First-principles data

KBaTa2O6 (Fm-3m) / vdW-DF3-opt1 / conventional cell volume: 524.4 Å³ / number of atoms in the cell: 40